{"formula": "PbSn2GeS4", "sg": "Cm", "xc": "DFT-r2SCAN", "total magnetic moment [μB per formula unit]": 0.00}
{"formula": "LiCa3CCl3", "sg": "Pm-3m", "xc": "r²SCAN+rVV10", "total magnetic moment [μB per formula unit]": 0.00}
{"formula": "Au2SbO3", "sg": "P21/c", "xc": "r²SCAN+rVV10", "total magnetic moment [μB per formula unit]": 0.00}
{"formula": "Lu2HfO4Se", "sg": "R-3m", "xc": "DFT-r2SCAN", "total magnetic moment [μB per formula unit]": 0.00}